r2SCAN meta-GGA run on orthorhombic Mg5Rh6Si (No. 65) finished: absorption cross section per unit volume of a small sphere in water from 400 to 700 nm = 22 μm²/μm³, absorption cross section per unit volume of a small sphere in water from 700 to 1350 nm = 7.1 μm²/μm³